According to r²SCAN+U+rVV10, VCl3 (Fddd) has a largest atomic moment of 1.76 μB, a magnetisation of 0.25 T and a lead of parallel spins over the best other order of 1 meV per magnetic atom.

At the r²SCAN+rVV10 level, TlRuF6 (R-3) shows a largest atomic moment of 1.61 μB, a magnetisation of 0.00 T and a lead of parallel spins over the best other order of -3 meV per magnetic atom.

According to r²SCAN, CeNiAl2 (Cmcm) (remark: the magnetic order is undecided) has a largest atomic moment of 0.91 μB, a magnetisation of 0.00 T, a size of the spin polarisation at Fermi level of 0.0 % and a lead of parallel spins over the best other order of -2 meV per magnetic atom.

According to r²SCAN, Cr2Fe3Ni9P7 (P-6) (remark: the magnetic order is undecided) has a largest atomic moment of 3.28 μB, a magnetisation of 0.42 T and a size of the spin polarisation at Fermi level of 1 %.

At the r²SCAN+U level, Fe4F13 (Cm) shows a largest atomic moment of 4.07 μB, a magnetisation of 0.05 T and a lead of parallel spins over the best other order of -157 meV per magnetic atom.

At the r²SCAN level, perovskite terbium manganite (remark: 4f moments left out) shows a largest atomic moment of 3.24 μB, a magnetisation of 0.00 T and a lead of parallel spins over the best other order of -6 meV per magnetic atom.

According to r²SCAN+U, U5O13 (Pmmm) has a largest atomic moment of 0.90 μB, a magnetisation of 0.00 T and a lead of parallel spins over the best other order of -13 meV per magnetic atom.

At the r²SCAN level, K2CoMnS4 (C222) shows a largest atomic moment of 3.39 μB, a magnetisation of 0.00 T, a size of the spin polarisation at Fermi level of 99 % and a lead of parallel spins over the best other order of -300 meV per magnetic atom.

At the r²SCAN level, RbVTeO6 (P1) (remark: the magnetic order is undecided) shows a largest atomic moment of 0.21 μB, a magnetisation of 0.00 T and a size of the spin polarisation at Fermi level of 79 %.

According to r²SCAN, LiMn4AlAs4 (I-42m) has a largest atomic moment of 3.96 μB, a magnetisation of 0.00 T and a lead of parallel spins over the best other order of -464 meV per magnetic atom.

According to r²SCAN, Na2CuFe2O6 (C2) has a largest atomic moment of 3.77 μB, a magnetisation of 0.00 T and a lead of parallel spins over the best other order of -42 meV per magnetic atom.

According to r²SCAN, CoNiGa2 (P4/mmm) has a largest atomic moment of 0.89 μB, a magnetisation of 0.00 T, a size of the spin polarisation at Fermi level of 0.0 % and a lead of parallel spins over the best other order of -4 meV per magnetic atom.